1. rhombohedral MgZnSe₂ (R3m, No. 160): PET-OMat-S (machine-learned potential) unit-cell volume (hexagonal axes, 12 atoms) 303.5 Å³, volume per atom 25.29 Å³
2. rhombohedral K₄CdAs₂ (R3̄m, No. 166): DFT (LDA) unit cell volume (hexagonal axes) 735.6 Å³, number of formula units Z 3, volume per atom 35.03 Å³
3. trigonal TiSiC₂ (P3m1, No. 156): PET-OMat-S (machine-learned potential) volume of the conventional unit cell (Z = 1) 47.48 Å³
4. C26H12S8 (P-1): rVV10 unit cell volume (Z = 2) 1155 Å³, volume per atom 12.56 Å³